{"compound": "NpSe3", "space_group": "No. 11", "method": "r2SCAN+rVV10", "barrier height for layer gliding [meV/Å^2]": 2.51, "sliding energy barrier (higher value if there are two interlayer gaps) [meV/Å^2]": 2.51}